First-principles data

GeBiSe₃ (P3̄1m, No. 162) was studied in r2SCAN+D3(BJ), where its volume of the unit cell (10 atoms) equals 279.9 Å³. HfMoZrCN₂ (Cmcm, No. 63) was studied in GGA-PBEsol, where its volume of the conventional unit cell (Z = 4) equals 270.8 Å³. Within r2SCAN+rVV10, rock-salt indium(III) nitride (Fm3̄m, No. 225) is found to have a volume of the conventional unit cell (Z = 4) of 100.6 Å³. Co₂AgAl (P3m1, No. 156) was studied in SevenNet-l3i5 (machine-learned potential), where its volume of the unit cell equals 55.30 Å³, its number of atoms in the cell equals 4 and its volume per atom equals 13.82 Å³. Cd₂SSe (R3m, No. 160) was studied in DFT-LDA, where its volume of the unit cell (hexagonal axes) equals 308.7 Å³ and its number of formula units Z equals 3. Within r²SCAN, Sc₂ZnGa₅ (Pbam, No. 55) is found to have a unit cell volume (Z = 2) of 265.8 Å³. Within GGA-PBEsol, In₂GaAlSbAs₃ (Cm, No. 8) is found to have a conventional cell volume (16 atoms) of 430.3 Å³. Within EAM (force field), Zr₂Al₃ (P4/m, No. 83) is found to have a unit-cell volume (Z = 2) of 201.2 Å³ and a volume per atom of 20.12 Å³. ScCrFe₂C (P4/mmm, No. 123) was studied in r²SCAN (remark: doubtful), where its unit cell volume (Z = 1) equals 62.22 Å³ and its volume per atom equals 12.44 Å³. AuIn2Bi2 (I4mm) was studied in DFT-LDA, where its cell volume equals 250.6 Å³ and its number of formula units Z equals 2. Within PET-OMAD-S (machine-learned potential), Cu₂IrGa (P4/mmm, No. 123) is found to have a unit cell volume of 50.47 Å³ and a number of atoms in the cell of 4. Fe₇Si₃ (R3̄m, No. 166) was studied in r²SCAN, where its unit cell volume (hexagonal axes, 30 atoms) equals 321.0 Å³.